Computed values

Th₅Pb₂O₁₂ [C2/m] | PBEsol, harmonic | edge ratio ν_high/ν_low of the lowest-frequency vibrational band gap calculated with PBEsol (1 if no gap opens): 1.02 | ZPE (PBEsol): 52.2 meV/atom | vibrational entropy at 298 K (PBEsol): 467 J/(mol K)
BiHgNa [F4̄3m] | PBEsol, harmonic | edge ratio ν_high/ν_low of the lowest-frequency vibrational band gap calculated with PBEsol (1 if no gap opens): 1.63 | ZPE (PBEsol): 17.2 meV/atom | vibrational entropy at 298 K (PBEsol): 147.6 J/(mol K)
silver bismuth selenide (AgBiSe2) [P3̄m1] | PBEsol, harmonic | edge ratio ν_high/ν_low of the lowest-frequency vibrational band gap calculated with PBEsol (1 if no gap opens): 1 | ZPE (PBEsol): 17.2 meV/atom | vibrational entropy at 298 K (PBEsol): 190.4 J/(mol K)
magnesium pyrosulfate (MgS2O7) [C2] | PBEsol, harmonic | edge ratio ν_high/ν_low of the lowest-frequency vibrational band gap calculated with PBEsol (1 if no gap opens): 1.08 | ZPE (PBEsol): 96.8 meV/atom | vibrational entropy at 298 K (PBEsol): 171 J/(mol K)
BeLiBr₃ [C2/c] | PBEsol, harmonic | edge ratio ν_high/ν_low of the lowest-frequency vibrational band gap calculated with PBEsol (1 if no gap opens): 1.09 | ZPE (PBEsol): 36.3 meV/atom | vibrational entropy at 298 K (PBEsol): 177.5 J/(mol K)
BeLiN [R3m] | PBEsol, harmonic | edge ratio ν_high/ν_low of the lowest-frequency vibrational band gap calculated with PBEsol (1 if no gap opens): 1.05 | ZPE (PBEsol): 103.3 meV/atom | vibrational entropy at 298 K (PBEsol): 27.9 J/(mol K)
ErPO4 [Cmcm] | PBEsol, harmonic | edge ratio ν_high/ν_low of the lowest-frequency vibrational band gap calculated with PBEsol (1 if no gap opens): 1.1 | ZPE (PBEsol): 86.6 meV/atom | vibrational entropy at 298 K (PBEsol): 105.0 J/(mol K)
La₅Sb₃ [P6₃/mcm] | PBEsol, harmonic | edge ratio ν_high/ν_low of the lowest-frequency vibrational band gap calculated with PBEsol (1 if no gap opens): 1.05 | ZPE (PBEsol): 18.0 meV/atom | vibrational entropy at 298 K (PBEsol): 364.0 J/(mol K) | vibrational heat capacity at 298 K from PBEsol harmonic phonon calculations: 196.0 J/(mol K)
ThTiAsH [P4/nmm] | PBEsol, harmonic | edge ratio ν_high/ν_low of the lowest-frequency vibrational band gap calculated with PBEsol (1 if no gap opens): 1.1 | ZPE (PBEsol): 64.5 meV/atom | vibrational entropy at 298 K (PBEsol): 102.8 J/(mol K) | vibrational heat capacity at 298 K from PBEsol harmonic phonon calculations: 76.8 J/(mol K)
GaBiO₃ [Cm] | PBEsol, harmonic | edge ratio ν_high/ν_low of the lowest-frequency vibrational band gap calculated with PBEsol (1 if no gap opens): 1 | ZPE (PBEsol): 57.1 meV/atom | vibrational entropy at 298 K (PBEsol): 121.5 J/(mol K)
LiPb2InS4 [C2/m] | PBEsol, harmonic | edge ratio ν_high/ν_low of the lowest-frequency vibrational band gap calculated with PBEsol (1 if no gap opens): 1 | ZPE (PBEsol): 27.1 meV/atom | vibrational entropy at 298 K (PBEsol): 304.8 J/(mol K)
Cs4Au3I13 [Im-3], element: Cs | PBEsol, harmonic | edge ratio ν_high/ν_low of the lowest-frequency vibrational band gap calculated with PBEsol (1 if no gap opens): 1.4 | ZPE (PBEsol): 11.6 meV/atom | vibrational entropy at 298 K (PBEsol): 1262 J/(mol K) | vibrational heat capacity at 298 K from PBEsol harmonic phonon calculations: 492 J/(mol K) | average Cs vibrational frequency (PBEsol): 25 cm^-1 | PBEsol rms displacement of Cs along one axis at 298 K: 0.338 Å